Within DFT-PBEsol, the Ca-Sr-Zn-Bi compound CaSrZnBi2 (Cmc21) is found to have a volume of the unit cell (Z = 4) of 625.3 Å³.

beta1-AlCu3 was studied in DFT-r2SCAN, where its volume of the unit cell equals 193.3 Å³, its number of atoms in the cell equals 16 and its volume per atom equals 12.08 Å³.

Within PET-OMat-S (machine-learned potential), La3InN2 (P63/mmc) is found to have a volume of the unit cell (12 atoms) of 280.5 Å³ and a volume per atom of 23.38 Å³.

PbZnCuAgSe4 (I-4) was studied in PET-OMat-S (machine-learned potential), where its volume of the unit cell (16 atoms) equals 420.1 Å³.

LaCa4SbAs2 (I4/mcm) was studied in DFT-PBE, where its volume of the unit cell (Z = 4) equals 937.0 Å³.

Within DFT-r2SCAN, the calcium platinum gold oxide CaPt2AuO6 (Cmmm) is found to have a volume of the unit cell of 246.4 Å³ and a number of formula units Z of 2.

SiO2 (P6322) was studied in DFT-r2SCAN, where its volume of the unit cell equals 188.1 Å³, its number of formula units Z equals 4 and its volume per atom equals 15.68 Å³.

Within r²SCAN+D3(BJ), Ga2TeSe (R3m) is found to have a volume of the unit cell (hexagonal axes) of 328.9 Å³ and a number of atoms in the cell of 12.

In3AsSb2 (P3m1) was studied in DFT-r2SCAN, where its volume of the unit cell (Z = 1) equals 197.9 Å³ and its volume per atom equals 32.98 Å³.

MoNbS2Se2 (Pm) was studied in rVV10, where its volume of the unit cell equals 248.9 Å³ and its number of atoms in the cell equals 12.

Within DFT-r2SCAN, the Sc-Cu-In compound Sc2Cu2In (P4/mbm) is found to have a volume of the unit cell (Z = 2) of 179.0 Å³.

CdCu2GeSeTe3 (Cm) was studied in PET-OMat-S (machine-learned potential), where its volume of the unit cell equals 448.1 Å³, its number of formula units Z equals 2 and its volume per atom equals 28.01 Å³.

Within rVV10, BSeF (Amm2) is found to have a volume of the unit cell of 116.7 Å³, a number of atoms in the cell of 6 and a volume per atom of 19.45 Å³.

Within EAM (force field), the Co-Cu compound Co3Cu (P-6m2) is found to have a volume of the unit cell of 45.16 Å³ and a number of formula units Z of 1.

Within DFT-PBEsol, shandite-type Sn2Ni3S2 (R-3m) is found to have a volume of the unit cell (hexagonal axes, Z = 3) of 331.7 Å³.

Within rVV10, ZrSeHI (Cm) is found to have a volume of the unit cell of 170.7 Å³ and a number of atoms in the cell of 8.

Within DFT-PBEsol, RhNa2O2F (P-3m1) is found to have a volume of the unit cell of 66.68 Å³, a number of formula units Z of 1 and a volume per atom of 11.11 Å³.

BGO (Bi4Ge3O12) was studied in rVV10, where its volume of the unit cell (Z = 4) equals 1202 Å³.

the tungsten molybdenum sulfide W3MoS8 (P-6m2) was studied in PBE+D3(BJ), where its volume of the unit cell equals 208.4 Å³, its number of atoms in the cell equals 12 and its volume per atom equals 17.36 Å³.

the bismuth antimonide Bi3Sb5 (R3m) was studied in PBE+D3(BJ), where its volume of the unit cell (hexagonal axes, 24 atoms) equals 774.1 Å³.

SnGeO4 (Cmmm) was studied in DFT-PBEsol, where its volume of the unit cell equals 129.5 Å³ and its number of formula units Z equals 2.

antifluorite Na2O was studied in DFT-PBE, where its volume of the unit cell equals 175.2 Å³ and its number of atoms in the cell equals 12.

the sodium aluminum fluoride NaAlF4 (Cmc21) was studied in r²SCAN+rVV10, where its volume of the unit cell (Z = 4) equals 278.2 Å³.

Within DFT-r2SCAN, the Ti-Ag-Al compound TiAgAl2 (P4mm) is found to have a volume of the unit cell (Z = 1) of 65.03 Å³.

UCo3 (R-3m) was studied in DFT-r2SCAN, where its volume of the unit cell (hexagonal axes) equals 497.2 Å³ and its number of formula units Z equals 9.

GeC3Si12 (I-4m2) was studied in PET-MAD-S 1.6 (machine-learned potential), where its volume of the unit cell equals 514.9 Å³ and its number of formula units Z equals 2.

Within optB88-vdW, AgBiS (P1) is found to have a volume of the unit cell (Z = 2) of 162.5 Å³ and a volume per atom of 27.08 Å³.

the Nb-Pt compound NbPt2 (Immm) was studied in DFT-PBE, where its volume of the unit cell equals 96.60 Å³ and its number of formula units Z equals 2.

Within MACE-MPA-0 (machine-learned potential), TaWMoP3 (P3m1) is found to have a volume of the unit cell (Z = 1) of 87.57 Å³.

orthorhombic NaTaO3 (Pnma) was studied in DFT-r2SCAN, where its volume of the unit cell equals 234.0 Å³ and its number of atoms in the cell equals 20.

Within DFT-r2SCAN, the beryllium cadmium zinc telluride Be2Cd2ZnTe5 (R3m) is found to have a volume of the unit cell (hexagonal axes, 30 atoms) of 861.0 Å³.

Within DFT-PBEsol, Al5P2As3 (Cm) is found to have a volume of the unit cell of 438.0 Å³ and a number of formula units Z of 2.